Simulation summary

crystal, symmetry, method, conventional cell volume (Z = 2) [Å³]
PtMg₈Ge₂, No. 12, r2SCAN, 431.4